Q: What does r2SCAN+rVV10 give for Na2CaHg in P4mm?
A: The ΔHf is -0.28 eV per atom.

Task: estimate the r²SCAN result for Li2BeGeO4 in Pmn21.
Answer: atomic volume 9.2 Å^3/atom

Task: estimate the a study of an altermagnet's splitting in HSE06 (with r2SCAN+U+rVV10's k-mesh correction) result for monoclinic CsCrCl3 in Cc.
Answer: average altermagnetic splitting ⟨ΔE⟩ from HSE06 0.043 eV

Q: What does r²SCAN give for orthorhombic Ba2SiH in Pmn2_1?
A: The crystal density is 4.29 g/cm³ and the cohesion energy is 3.16 eV per atom.